Calculated properties

Q: What does r2SCAN+rVV10 give for CsRbSnS3 (C2/m)?
A: The hole effective mass along b is 1.2 m₀, the hole eff. mass (2° from ab-plane normal) is 4.9 m₀ and the effective mass of holes at 2° to the a-axis is 12 m₀.

Task: estimate the r2SCAN+rVV10 result for Rb4AgI2Br (P2/m).
Answer: hole effective mass along b 0.89 m₀ and effective mass of holes at 5° to the a-axis 11 m₀

Task: estimate the r²SCAN result for orthorhombic FrLiLa₂O₄ (Cmcm).
Answer: hole effective mass along c 3.0 m₀, hole effective mass along b 5.5 m₀ and hole effective mass along a 10 m₀

Q: What does r²SCAN give for trigonal SrPtF₆ (P3̄1c)?
A: The hole effective mass in the ab plane is 20 m₀ and the hole effective mass along c is 3.7 m₀.

Task: estimate the r²SCAN result for Rb3Nd2SmO6 (C2/m).
Answer: effective mass of holes at 9° to the a-axis 2.4 m₀, hole effective mass along b 2.7 m₀ and hole eff. mass (9° from ab-plane normal) 4.7 m₀

Task: estimate the r2SCAN+rVV10 result for Na2LaBiTe4 (P2/m).
Answer: effective mass of holes at 15° to the a-axis 0.35 m₀, hole eff. mass (15° from ab-plane normal) 0.81 m₀ and hole effective mass along b 1.1 m₀

Q: What does r2SCAN+rVV10 give for orthorhombic SrCaHgP₂ (Cmc2₁)?
A: The hole effective mass along a is 0.15 m₀, the hole effective mass along b is 0.53 m₀ and the hole effective mass along c is 0.96 m₀.

Q: What does r2SCAN+rVV10 give for monoclinic Rb₂Li₂GeS₄ (C2/c)?
A: The effective mass of holes at 10° to the a-axis is 1.4 m₀ and the hole eff. mass (10° from ab-plane normal) is 4.8 m₀.